Computed values

WNi₂Si₃ [R3m] by PET-OMat-S (machine-learned potential) -> bulk modulus K 163 GPa
CsH₂PO₃S [Cm] by MS0 -> volume 17.2 Å3/atom